r2SCAN with spin–orbit coupling predicts that electrons in hexagonal NaBeAs (space group P6₃/mmc, no. 194) has a maximum PF/τ at room temperature with a Seebeck coefficient of at least 100 μV/K in magnitude of 27 ×10¹⁰ W/(m K² s). HSE06 with spin–orbit coupling gives electrons in rhombohedral Ba₂LuBiO₆ (space group R3̄, no. 148) a maximum PF/τ at room temperature with a Seebeck coefficient of at least 100 μV/K in magnitude of 2.5 ×10¹⁰ W/(m K² s) and a maximum PF/τ at 600 K with a Seebeck coefficient of at least 100 μV/K in magnitude of 12 ×10¹⁰ W/(m K² s). r2SCAN with spin–orbit coupling gives holes in tetragonal BaAu₂F₁₂ (space group P4̄m2, no. 115) (remark: The holes are so heavy that they may hop rather than move in bands, which the calculation assumes) a largest ratio of power factor to scattering time at room temperature of 9.3 ×10¹⁰ W/(m K² s), a largest ratio of power factor to scattering time at 600 K of 14 ×10¹⁰ W/(m K² s) and a largest ratio of power factor to scattering time at 900 K of 13 ×10¹⁰ W/(m K² s). HSE06 with spin–orbit coupling predicts that holes in orthorhombic-I HfO₂ (space group Pbca, no. 61) has a largest ratio of power factor to scattering time at room temperature of 16 ×10¹⁰ W/(m K² s), a largest ratio of power factor to scattering time at 600 K of 36 ×10¹⁰ W/(m K² s) and a largest ratio of power factor to scattering time at 900 K of 46 ×10¹⁰ W/(m K² s). HSE06 with spin–orbit coupling predicts that electrons in defect chalcopyrite HgAl2Se4 (space group I-4) has a largest ratio of power factor to scattering time at room temperature of 1.9 ×10¹⁰ W/(m K² s), a largest ratio of power factor to scattering time at 600 K of 7.5 ×10¹⁰ W/(m K² s) and a largest ratio of power factor to scattering time at 900 K of 17 ×10¹⁰ W/(m K² s). HSE06 with spin–orbit coupling predicts that electrons in monoclinic Ag₆Te₂Se (space group C2/m, no. 12) has a largest ratio of power factor to scattering time at room temperature of 2.4 ×10¹⁰ W/(m K² s), a largest ratio of power factor to scattering time at 600 K of 3.4 ×10¹⁰ W/(m K² s) and a largest ratio of power factor to scattering time at 900 K of 11 ×10¹⁰ W/(m K² s). HSE06 with spin–orbit coupling gives electrons in hexagonal InMo₃Se₃ (space group P6₃/m, no. 176) a largest ratio of power factor to scattering time at 600 K of 6.3 ×10¹⁰ W/(m K² s) and a largest ratio of power factor to scattering time at 900 K of 5.9 ×10¹⁰ W/(m K² s). r2SCAN with spin–orbit coupling predicts that holes in Ca2TeO5 (space group C2/c) has a largest ratio of power factor to scattering time at room temperature of 8.4 ×10¹⁰ W/(m K² s), a largest ratio of power factor to scattering time at 600 K of 23 ×10¹⁰ W/(m K² s) and a largest ratio of power factor to scattering time at 900 K of 33 ×10¹⁰ W/(m K² s). HSE06 with spin–orbit coupling predicts that electrons in rhombohedral BaTiF₆ (space group R3̄m, no. 166) (remark: The electrons are so heavy that they may hop rather than move in bands, which the calculation assumes) has a largest ratio of power factor to scattering time at room temperature of 8.5 ×10¹⁰ W/(m K² s), a largest ratio of power factor to scattering time at 600 K of 5.7 ×10¹⁰ W/(m K² s) and a largest ratio of power factor to scattering time at 900 K of 3.9 ×10¹⁰ W/(m K² s). r2SCAN with spin–orbit coupling gives holes in rhombohedral YBiMg₂O₆ (space group R3, no. 146) (remark: The holes are so heavy that they may hop rather than move in bands, which the calculation assumes) a largest ratio of power factor to scattering time at room temperature of 22 ×10¹⁰ W/(m K² s), a largest ratio of power factor to scattering time at 600 K of 23 ×10¹⁰ W/(m K² s) and a largest ratio of power factor to scattering time at 900 K of 23 ×10¹⁰ W/(m K² s). r2SCAN with spin–orbit coupling gives holes in hexagonal YHSe (space group P6̄m2, no. 187) a maximum PF/τ at 900 K with a Seebeck coefficient of at least 100 μV/K in magnitude of 14 ×10¹⁰ W/(m K² s). r2SCAN with spin–orbit coupling gives holes in LiNbO3-type PbZnO₃ (space group R3c, no. 161) (remark: The undoped crystal's own electrons and holes change the coefficient by 10 μV/K or more up to 10¹⁹ per cm³ at 300 K, up to 10²⁰ at 600 K and up to 10²¹ at 900 K, and the second set's often at heavier doping and lower temperature too. Those values, of which some even have their sign reversed, hang on the gap, and on giving electrons and holes the same relaxation time. r2SCAN usually makes a gap too narrow. HSE06 gives these bands a gap of 1.19 eV) a largest ratio of power factor to scattering time at room temperature of 28 ×10¹⁰ W/(m K² s), a largest ratio of power factor to scattering time at 600 K of 41 ×10¹⁰ W/(m K² s) and a largest ratio of power factor to scattering time at 900 K of 39 ×10¹⁰ W/(m K² s). r2SCAN with spin–orbit coupling gives electrons in trigonal Ac₂O₃ (space group P3̄m1, no. 164) a largest ratio of power factor to scattering time at room temperature of 20 ×10¹⁰ W/(m K² s), a largest ratio of power factor to scattering time at 600 K of 48 ×10¹⁰ W/(m K² s) and a largest ratio of power factor to scattering time at 900 K of 71 ×10¹⁰ W/(m K² s). HSE06 with spin–orbit coupling predicts that holes in Al17O21N3 (space group P1) (remark: The holes are so heavy that they may hop rather than move in bands, which the calculation assumes) has a largest ratio of power factor to scattering time at room temperature of 5.7 ×10¹⁰ W/(m K² s), a largest ratio of power factor to scattering time at 600 K of 6.1 ×10¹⁰ W/(m K² s) and a largest ratio of power factor to scattering time at 900 K of 7.0 ×10¹⁰ W/(m K² s). HSE06 with spin–orbit coupling gives electrons in monoclinic Sr₂PtTeO₆ (space group C2/m, no. 12) a largest ratio of power factor to scattering time at room temperature of 17 ×10¹⁰ W/(m K² s), a largest ratio of power factor to scattering time at 600 K of 38 ×10¹⁰ W/(m K² s) and a largest ratio of power factor to scattering time at 900 K of 52 ×10¹⁰ W/(m K² s). r2SCAN with spin–orbit coupling predicts that holes in monoclinic KSe₃ (space group C2, no. 5) (remark: The undoped crystal's own electrons and holes change the coefficient by 10 μV/K or more up to 10¹⁸ per cm³ at 600 K and up to 10¹⁹ at 900 K, and the second set's often at heavier doping and lower temperature too. Those values, of which some even have their sign reversed, hang on the gap, and on giving electrons and holes the same relaxation time. r2SCAN usually makes a gap too narrow. HSE06 gives these bands a gap of 1.12 eV) has a largest ratio of power factor to scattering time at room temperature of 4.0 ×10¹⁰ W/(m K² s), a largest ratio of power factor to scattering time at 600 K of 11 ×10¹⁰ W/(m K² s) and a largest ratio of power factor to scattering time at 900 K of 17 ×10¹⁰ W/(m K² s). r2SCAN with spin–orbit coupling predicts that electrons in triclinic C₁₄H₂₄Ag₂F₄O₄S₄ (space group P1̄, no. 2) (remark: The electrons are so heavy that they may hop rather than move in bands, which the calculation assumes) has a largest ratio of power factor to scattering time at room temperature of 3.5 ×10¹⁰ W/(m K² s), a largest ratio of power factor to scattering time at 600 K of 2.6 ×10¹⁰ W/(m K² s) and a largest ratio of power factor to scattering time at 900 K of 2.1 ×10¹⁰ W/(m K² s). HSE06 with spin–orbit coupling gives holes in LaPS (space group Pnma) a largest ratio of power factor to scattering time at room temperature of 8.0 ×10¹⁰ W/(m K² s), a largest ratio of power factor to scattering time at 600 K of 17 ×10¹⁰ W/(m K² s) and a largest ratio of power factor to scattering time at 900 K of 24 ×10¹⁰ W/(m K² s). HSE06 with spin–orbit coupling predicts that holes in cubic Zn₄B₆O₁₃ (space group I4̄3m, no. 217) has a largest ratio of power factor to scattering time at room temperature of 23 ×10¹⁰ W/(m K² s), a largest ratio of power factor to scattering time at 600 K of 27 ×10¹⁰ W/(m K² s) and a largest ratio of power factor to scattering time at 900 K of 27 ×10¹⁰ W/(m K² s). HSE06 with spin–orbit coupling predicts that electrons in Mg3BN3 (space group P4/mmm) has a largest ratio of power factor to scattering time at room temperature of 2.5 ×10¹⁰ W/(m K² s), a largest ratio of power factor to scattering time at 600 K of 7.0 ×10¹⁰ W/(m K² s) and a largest ratio of power factor to scattering time at 900 K of 13 ×10¹⁰ W/(m K² s). r2SCAN with spin–orbit coupling gives holes in rhombohedral ScInS₂ (space group R3m, no. 160) (remark: The undoped crystal's own electrons and holes change the coefficient by 10 μV/K or more up to 10¹⁸ per cm³ at 600 K and up to 10¹⁹ at 900 K, and the second set's often at heavier doping and lower temperature too. Those values hang on the gap, and on giving electrons and holes the same relaxation time. r2SCAN usually makes a gap too narrow. HSE06 gives these bands a gap of 0.88 eV) a largest ratio of power factor to scattering time at room temperature of 3.6 ×10¹⁰ W/(m K² s), a largest ratio of power factor to scattering time at 600 K of 9.3 ×10¹⁰ W/(m K² s) and a largest ratio of power factor to scattering time at 900 K of 16 ×10¹⁰ W/(m K² s). r2SCAN with spin–orbit coupling predicts that electrons in tetragonal Ta₂NiRuSn₂ (space group I4̄2d, no. 122) (remark: The undoped crystal's own electrons and holes change the coefficient by 10 μV/K or more up to 10¹⁹ per cm³ at 600 K and up to 10¹⁹ at 900 K, and the second set's often at heavier doping and lower temperature too. Those values hang on the gap, and on giving electrons and holes the same relaxation time. HSE06 gives these bands a gap of 0.64 eV) has a largest ratio of power factor to scattering time at room temperature of 6.9 ×10¹⁰ W/(m K² s), a largest ratio of power factor to scattering time at 600 K of 19 ×10¹⁰ W/(m K² s) and a largest ratio of power factor to scattering time at 900 K of 32 ×10¹⁰ W/(m K² s). r2SCAN with spin–orbit coupling predicts that holes in NdRh3C (space group Pm-3m) (remark: The undoped crystal's own electrons and holes change the coefficient by 10 μV/K or more up to 10²¹ per cm³ at 300 K, up to 10²¹ at 600 K and up to 10²¹ at 900 K, and the second set's often at heavier doping and lower temperature too. Those values, of which some even have their sign reversed, hang on the overlap, and on giving electrons and holes the same relaxation time. r2SCAN can close a real gap. In the DFT code and without spin-orbit coupling, HSE06 gives these bands no gap) has a largest ratio of power factor to scattering time at 900 K of 0.0090 ×10¹⁰ W/(m K² s). HSE06 with spin–orbit coupling gives electrons in rhombohedral RbBrF₆ (space group R3̄m, no. 166) (remark: The electrons are so heavy that they may hop rather than move in bands, which the calculation assumes) a largest ratio of power factor to scattering time at room temperature of 15 ×10¹⁰ W/(m K² s), a largest ratio of power factor to scattering time at 600 K of 14 ×10¹⁰ W/(m K² s) and a largest ratio of power factor to scattering time at 900 K of 12 ×10¹⁰ W/(m K² s).